Within r²SCAN, PdBe4Al (F-43m) (spin-orbit: if heavy) is found to have a phonon-limited resistivity at 300 K along the most conductive direction (r2SCAN, with any spin-orbit correction) of 9.61 uOhm cm, a maximum-to-minimum directional resistivity ratio from r2SCAN with any spin-orbit coupling correction of 1.00, a Ziman resistivity ρ_e-ph at T = 77 K (r²SCAN plus SOC correction, if any) of 0.70 uOhm cm, a relative temperature coefficient of the electron-phonon resistivity, d(ln ρ)/dT, at 300 K of 0.488 % per K, a Drude relaxation time at 300 K (r2SCAN, with any spin-orbit correction) of 16.8 fs and a bare plasma frequency from the r2SCAN functional, after any correction for spin-orbit effects of 5.51 eV. InScLa2 (P4/mmm) was studied in r²SCAN, where its optical dielectric constant (real part, 633 nm) equals -8.4 and its optical dielectric constant (imaginary part, 633 nm) equals 19.